First-principles data

Crystal  Symmetry  Method  Result
BiSn2SbSe4S  Cm  PET-OMAD-S+D3(BJ) (machine-learned potential)  volume of the unit cell 468.9 Å³; number of atoms in the cell 18
NbWPtAl5  Pmm2  r2SCAN meta-GGA  volume of the unit cell 122.1 Å³; number of formula units Z 1
sodium platinum oxide Na4PtO4  C2/m  r2SCAN meta-GGA  volume of the unit cell 234.0 Å³; number of formula units Z 2
zincblende CdTe  F-43m  Stillinger-Weber (force field)  volume of the unit cell 275.4 Å³; number of atoms in the cell 8
pyrochlore Hf2La2O7  Fd-3m  DFT (PBE)  volume of the unit cell 1257 Å³; number of atoms in the cell 88; volume per atom 14.28 Å³
NbCo6Al5  Cmmm  DFT (PBEsol)  volume of the unit cell 283.3 Å³; number of atoms in the cell 24; volume per atom 11.80 Å³
Ge2BiSb3S8  C222  MACE-MPA-0 (machine-learned potential)  volume of the unit cell (28 atoms) 670.8 Å³
cesium yttrium fluoride CsYF4  R-3m  PET-MAD-S 1.6+D3(BJ) (machine-learned potential)  volume of the unit cell (hexagonal axes, 18 atoms) 326.9 Å³